DFT results

Sr2La2Cr3MoO12 (C2/m); r2SCAN; unit-cell volume: 474.0 Å³; number of formula units Z: 2; volume per atom: 11.85 Å³